crystal	symmetry	method	result
rhombohedral MnCr2GeSe6	#146	r²SCAN	unit cell volume (hexagonal axes, 30 atoms) 629.2 Å³
orthorhombic Ca3CdN2I2	#35	PET-OMat-S (machine-learned potential)	volume of the conventional unit cell (16 atoms) 469.7 Å³
tetragonal Sb	#123	SevenNet-l3i5 (machine-learned potential)	volume of the unit cell (1 atom) 30.04 Å³
trigonal Cd2Cl3Br	#156	PET-MAD-S 1.6+D3(BJ) (machine-learned potential)	volume of the conventional unit cell 153.9 Å³; number of formula units Z 1; volume per atom 25.65 Å³